Calculated properties

Q: What does r2SCAN give for orthorhombic TaVP [#62]?
A: The elastic modulus c11 is 390 GPa, the elastic modulus c12 is 211 GPa, the elastic modulus c13 is 134 GPa, the elastic modulus c22 is 352 GPa, the elastic modulus c23 is 157 GPa and the elastic modulus c33 is 422 GPa.

Q: What does r2SCAN give for monoclinic Ca2Ir2GaSn3 [#8]?
A: The elastic modulus c11 is 109 GPa, the elastic modulus c12 is 50.6 GPa, the elastic modulus c13 is 45.9 GPa, the elastic modulus c22 is 159 GPa, the elastic modulus c23 is 88.6 GPa and the elastic modulus c33 is 119 GPa.

Task: estimate the r2SCAN result for orthorhombic Sc6Mg5Bi [#65].
Answer: elastic modulus c11 115 GPa, elastic modulus c12 -3.4 GPa, elastic modulus c13 50.2 GPa, elastic modulus c22 113 GPa, elastic modulus c23 48.8 GPa and elastic modulus c33 70.3 GPa

Q: What does r2SCAN+rVV10 give for triclinic C8H18MnN16O6 [#2]?
A: The elastic modulus c44 is 3.5 GPa, the elastic modulus c55 is 27.7 GPa, the elastic modulus c66 is 4.1 GPa, the elastic modulus c14 is 1.4 GPa, the elastic modulus c15 is 1.5 GPa and the elastic modulus c16 is 1.9 GPa.

Q: What does r2SCAN give for monoclinic Li3NbO4 [#13]?
A: The elastic modulus c11 is 176 GPa, the elastic modulus c12 is 53.4 GPa, the elastic modulus c13 is 37.5 GPa, the elastic modulus c22 is 194 GPa, the elastic modulus c23 is 46.8 GPa and the elastic modulus c33 is 262 GPa.

Q: What does r2SCAN give for monoclinic Ag6Si2O7 [#13]?
A: The elastic modulus c11 is 134 GPa, the elastic modulus c12 is 69.2 GPa, the elastic modulus c13 is 84.2 GPa, the elastic modulus c22 is 102 GPa, the elastic modulus c23 is 61.1 GPa and the elastic modulus c33 is 112 GPa.

Task: estimate the r2SCAN result for orthorhombic TiNbRu [#63].
Answer: elastic modulus c44 123 GPa, elastic modulus c55 81.2 GPa and elastic modulus c66 87.0 GPa

Q: What does r2SCAN give for orthorhombic Ca4PtZn3 [#25]?
A: The elastic modulus c44 is 22.0 GPa, the elastic modulus c55 is 20.3 GPa and the elastic modulus c66 is 26.0 GPa.

Q: What does r2SCAN give for orthorhombic CaYPdPt [#38]?
A: The elastic modulus c11 is 114 GPa, the elastic modulus c12 is 71.3 GPa, the elastic modulus c13 is 68.9 GPa, the elastic modulus c22 is 105 GPa, the elastic modulus c23 is 47.7 GPa and the elastic modulus c33 is 119 GPa.

Task: estimate the r2SCAN result for monoclinic Sr3Pt4Zn7 [#12].
Answer: elastic modulus c46 -7.9 GPa

Task: estimate the r2SCAN result for monoclinic Y4PtPSe2 [#10].
Answer: elastic modulus c11 117 GPa, elastic modulus c12 48.0 GPa, elastic modulus c13 62.4 GPa, elastic modulus c22 139 GPa, elastic modulus c23 54.4 GPa and elastic modulus c33 116 GPa

Task: estimate the r2SCAN+U result for triclinic CaNi2(P2O7)2 [#1].
Answer: elastic modulus c24 3.0 GPa, elastic modulus c25 -0.7 GPa, elastic modulus c26 -13.3 GPa, elastic modulus c34 12.5 GPa, elastic modulus c35 5.7 GPa and elastic modulus c36 9.9 GPa

Task: estimate the r2SCAN result for tetragonal CoAuSn4 [#123].
Answer: elastic modulus c11 113 GPa, elastic modulus c12 63.9 GPa, elastic modulus c13 60.0 GPa, elastic modulus c33 123 GPa, elastic modulus c44 16.7 GPa and elastic modulus c66 35.0 GPa

Q: What does r2SCAN give for tetragonal TiNi4Al3 [#123]?
A: The elastic modulus c11 is 311 GPa, the elastic modulus c12 is 73.2 GPa, the elastic modulus c13 is 148 GPa, the elastic modulus c33 is 236 GPa, the elastic modulus c44 is 120 GPa and the elastic modulus c66 is 48.8 GPa.

Task: estimate the r2SCAN+rVV10 result for tetragonal CuInSe2 [#121].
Answer: elastic modulus c11 41.6 GPa, elastic modulus c12 33.3 GPa, elastic modulus c13 16.0 GPa, elastic modulus c33 36.9 GPa, elastic modulus c44 7.6 GPa and elastic modulus c66 36.8 GPa

Q: What does r2SCAN+rVV10 give for rhombohedral ZrP2Se6 [#146]?
A: The elastic modulus c11 is 52.7 GPa, the elastic modulus c12 is 17.5 GPa, the elastic modulus c13 is 2.4 GPa, the elastic modulus c33 is 25.7 GPa, the elastic modulus c44 is 7.9 GPa and the elastic modulus c14 is -0.4 GPa.